Computed values

## Cu2Ru3O8 (C2/m)
r²SCAN+U results
net spin moment: 0.00 μB/atom

## Be2SiC2 (Pmm2)
r²SCAN results
net spin moment: 0.00 μB/atom

## ordered MgCo2As1.5P0.5 (Amm2)
HSE06 results
net spin moment: 0.31 μB/atom

## La8Sn5S (I-4)
r²SCAN results
net spin moment: 0.13 μB/atom